DFT results

compound  symmetry  case  functional  remark  result
FeV(PO<sub>4</sub>)<sub>2</sub>(OH)<sub>2</sub>  P-1, No. 2  -  r2SCAN+U  -  average electron effective mass 3.10 m_0
ScAu4Zn3  P4/mmm  on the lattice of TiAu4Zn3  DFT-PBEsol  -  mean density of states in a window of roughly ±0.2 eV centred on E<sub>F</sub> 0.330 states/eV per atom
hexagonal MoP(20-21)  -  -  DFT (r2SCAN)  -  specific surface energy 2.26 J/m²
Ba<sub>2</sub>Co<sub>3</sub>P<sub>3</sub>  Immm, No. 71  with the lattice vectors of Ba<sub>2</sub>Pd<sub>3</sub>P<sub>3</sub>  PBEsol+DMFT  -  largest persistent d-electron local moment in the paramagnet 1.298 μ_B; highest instantaneous on-site magnetic moment of the d electrons 1.685 μ_B; mass enhancement m*/m 3.117
Pt₂Ni₂AgIrAl₆  I4mm, no. 107  -  PET-OMat-S (machine-learned potential)  -  Voigt–Reuss–Hill shear modulus 47.23 GPa; VRH-averaged elastic modulus E 129.3 GPa; largest normal-mode wavenumber at the simulation cell's Brillouin-zone center 349.7 cm-1; Poisson's ratio from the Hill-averaged bulk and shear moduli 0.369; polycrystalline P-wave velocity 4.850 km/s; speed of sound (shear waves, polycrystal) 2.213 km/s
MgPt<sub>12</sub>In<sub>3</sub>  P4/mmm, No. 123  -  DFT (r2SCAN)  -  density of electronic states at ε<sub>F</sub> 0.80 per eV per atom
CaIrZnSi2  I-4m2  -  DFT (r2SCAN)  -  Zn NQCC (absolute value) 2.07 MHz; highest-frequency Zn NQR line 0.621 MHz; electric field gradient asymmetry η at the silicon nucleus 0.33
Sr<sub>2</sub>Ni<sub>8</sub>P(0 1 1)  Amm2, No. 38  -  DFT (r2SCAN)  -  specific surface energy 1.39 J/m²
TaPt8  I4/mmm  +1.6% uniaxial strain along [100], other dimensions held  vdW-DF2  -  mean density of states in a window of roughly ±0.2 eV centred on E<sub>F</sub> 1.036 states/eV per atom; ΔE vs. the undeformed cell 3.221 meV/atom; axial stress under uniaxial loading (tensile positive) 3.555 GPa
PtGaO4  I41md  at 600 K  DFT (r2SCAN)  -  lattice thermal conductivity along the a axis 9.4 W/mK; lattice thermal conductivity κ<sub>l</sub> in the b direction 9.4 W/mK; lattice thermal conductivity κ<sub>l</sub> in the c direction 11 W/mK
HfSnO<sub>3</sub>  R-3, No. 148  hole-type charge carriers  r2SCAN + SOC  -  highest power factor normalised by the relaxation time at 300 K 3.1 ×10¹⁰ W/(m K² s); highest power factor normalised by the relaxation time at 600 K 8.4 ×10¹⁰ W/(m K² s); highest power factor normalised by the relaxation time at 900 K 15 ×10¹⁰ W/(m K² s)
YGa<sub>2</sub> (11-20) [P6/mmm] with an Al (111) [Fm-3m] overlayer, coincidence cell 2  -  -  r2SCAN+rVV10  -  ideal work of separation 1.97 J/m²; minimum distance across the interface d<sub>min</sub> 2.64 Å; Φ(film) − Φ(substrate) -0.290 eV
Sr<sub>3</sub>Ni<sub>2</sub>Cu<sub>4</sub>P<sub>6</sub>  Immm, No. 71  -  DFT (r2SCAN)  -  shear elastic modulus 50 GPa; elastic modulus (E) 126 GPa
zinc-blende ZnTe  F-43m, No. 216  Pt<sub>i</sub> migration, neutral  DFT (r2SCAN)  -  energy barrier for three-dimensional migration 0.55 eV
C<sub>14</sub>H<sub>26</sub>N<sub>2</sub>O<sub>10</sub>  P1, No. 1  -  r2SCAN+rVV10  -  stiffness coefficient c<sub>44</sub> 9.1 GPa; stiffness coefficient c<sub>55</sub> 10.9 GPa; stiffness coefficient c<sub>66</sub> 5.9 GPa; stiffness coefficient c<sub>14</sub> 2.5 GPa; stiffness coefficient c<sub>15</sub> 1.2 GPa; stiffness coefficient c<sub>16</sub> 6.5 GPa
NiB (111) [Cmcm]/AlGaN<sub>2</sub> (010) [Pmc2<sub>1</sub>] [wurtzite (10-10)] interface  -  -  r2SCAN+rVV10 with HSE06 band edges  this method failed a lab check: a barrier's change between two metals on one substrate  barrier height Φ<sub>Bn</sub> 2.17 eV; barrier height Φ<sub>Bp</sub> 2.22 eV
Hf<sub>4</sub>PdAl  I422, No. 97  -  DFT (r2SCAN)  -  shear elastic modulus 24.6 GPa; elastic modulus (E) 69.4 GPa; ν 0.41; ρ<sub>calc</sub> 11.9 g/cc; modulus of hydrostatic compression 128 GPa; universal anisotropy 1.7
BaGa<sub>2</sub>Ge<sub>2</sub>O<sub>8</sub>  P2<sub>1</sub>/c, No. 14  hole self-trapping  DFT (r2SCAN)  -  self-trapping energy 0.92 eV; trap level above the valence band edge 2.21 eV; strain energy of the distorted lattice 1.29 eV
Ta<sub>4</sub>WGa<sub>3</sub>C  P6<sub>3</sub>22, No. 182  -  r2SCAN, intrinsic part, bands filled at 300 K  -  σ<sub>SH</sub> (r2SCAN) -1317 ħ/e S/cm; r²SCAN intrinsic SHC for a spin current polarized along its flow direction 185 ħ/e S/cm
Mg(IO<sub>3</sub>)<sub>2</sub>  P2<sub>1</sub>, No. 4  -  DFT (r2SCAN)  -  stiffness coefficient c<sub>44</sub> 30.2 GPa; stiffness coefficient c<sub>55</sub> 37.0 GPa; stiffness coefficient c<sub>66</sub> 18.0 GPa; stiffness coefficient c<sub>15</sub> 0.2 GPa; stiffness coefficient c<sub>25</sub> -0.3 GPa; stiffness coefficient c<sub>35</sub> -1.3 GPa
NaCuMn<sub>4</sub>Te<sub>6</sub>  Cm, No. 8  -  DFT (r2SCAN)  -  ΔE<sub>f</sub> -0.47 eV/atom
Ba<sub>3</sub>In<sub>2</sub>P<sub>4</sub>  C2/c, No. 15  C atom occupying a P lattice site, crystallographic site 8f, atomic coordinates (0.16, 0.09, 0.57)  hybrid DFT (HSE06)  -  E(3+/2+) - E<sub>VBM</sub> 0.06 eV; E<sub>CBM</sub> - E(3+/2+) 1.76 eV; E(0/-) - E<sub>VBM</sub> 0.56 eV; E<sub>CBM</sub> - E(0/-) 1.26 eV
Zn<sub>2</sub>MnS<sub>3</sub>  Cc, No. 9  -  hybrid DFT (HSE06)  -  theoretical smallest valence-to-conduction band separation at the same k-point 3.46 eV
Mn<sub>4</sub>Ni<sub>15</sub>In  P4/mmm, No. 123  -  DFT (r2SCAN)  -  density of electronic states at ε<sub>F</sub> 0.49 per eV per atom